Computed values

ilmenite-type LiTaO3 in R-3; PBEsol; unit cell volume (hexagonal axes, 30 atoms) 334.0 Å³
YbBr₂ in #61; HSE06; conventional cell volume 741.6 Å³; number of formula units Z 8
Mn₂PI in #166; SevenNet-0 (machine-learned potential) (remark: not the ground state; doubtful: it relaxed to a cell whose proportions differ from the given one's by over 8%); unit cell volume (hexagonal axes) 254.3 Å³; number of atoms in the cell 12; volume per atom 21.19 Å³
ordered Ba₀.₅Sr₀.₅HfO₃ in #38; rSCAN; unit cell volume 281.7 Å³; number of atoms in the cell 20; volume per atom 14.08 Å³
InPt₄NiFe₂ in #69; PBEsol; unit-cell volume (Z = 8) 910.7 Å³; volume per atom 14.23 Å³
Y₃AsOS₂ in #12; PBEsol; volume of the conventional unit cell 581.4 Å³; number of formula units Z 4
Ir₂MoTi₃ in #65; MACE-MPA-0 (machine-learned potential); unit-cell volume 181.3 Å³; number of atoms in the cell 12
VMoCr₂N₄ in #187; PBEsol; unit-cell volume 68.13 Å³; number of atoms in the cell 8
Al₃ScLa₂O₉ in #164; PBE; unit cell volume 159.6 Å³; number of atoms in the cell 15
ScTi2N3 in P-3m1; r2SCAN; volume of the unit cell (Z = 1) 60.42 Å³
AuKBr₂ in #205; r2SCAN; unit cell volume (Z = 4) 538.7 Å³
Co₄STe₃ in #99; r²SCAN+rVV10; cell volume 154.6 Å³; number of formula units Z 1
ZrHfY₄N₆ in #12; HSE06; conventional cell volume 321.1 Å³; number of formula units Z 2; volume per atom 13.38 Å³
BiScAlTe3 in P-3m1; r²SCAN+D4; cell volume (Z = 2) 397.6 Å³
Y2Ga2AlN5 in I-4m2; PBE; cell volume V (20 atoms) 281.4 Å³
8H-ZnS in P63mc; PBE; volume of the unit cell (Z = 8) 322.7 Å³
Al₂Os₂LaB in #123; r2SCAN; volume of the unit cell (6 atoms) 101.2 Å³
HfBe₂Ba₂O₆ in #166; r2SCAN; unit-cell volume (hexagonal axes, Z = 3) 440.6 Å³
CsRbLiGaH6 in P3m1; mBEEF; unit cell volume (10 atoms) 163.5 Å³; volume per atom 16.35 Å³
PdCsF₃ in #140; r2SCAN; volume of the conventional unit cell (20 atoms) 358.6 Å³
TaScO₄ in #36; r2SCAN; conventional cell volume (24 atoms) 303.3 Å³; volume per atom 12.64 Å³
ZrMgO₃ in #161; SevenNet-0+D3(BJ) (machine-learned potential); cell volume V (hexagonal axes) 350.2 Å³; number of atoms in the cell 30
W₄InScCu₂O₁₆ in #5; SevenNet-0+D3(BJ) (machine-learned potential); volume of the unit cell (Z = 2) 566.6 Å³
In₅CoSc in #123; r2SCAN; unit cell volume 146.6 Å³; number of atoms in the cell 7; volume per atom 20.94 Å³
stannite HgCu₂GeS₄; r2SCAN; unit cell volume 318.2 Å³; number of formula units Z 2
Cu₅MgS₅Se in #156; MACE-MPA-0 (machine-learned potential); cell volume (12 atoms) 231.8 Å³
Na₃IF₂ in #164; r²SCAN+rVV10; unit-cell volume (6 atoms) 107.1 Å³
antifluorite Rb2Se in Fm-3m; PBEsol; volume of the unit cell 503.9 Å³; number of formula units Z 4
TlSr₅Ge₂ in #140; r2SCAN; conventional cell volume (32 atoms) 1124 Å³; volume per atom 35.12 Å³
Ta3Ir3RuAl in I4/mmm; PBEsol; unit cell volume 480.7 Å³; number of formula units Z 4
TiHf₂SiO₈ in #119; MACE-MPA-0 (machine-learned potential); unit cell volume (Z = 2) 281.7 Å³
Al₃CdLiP₄ in #215; r2SCAN; volume of the conventional unit cell (9 atoms) 180.0 Å³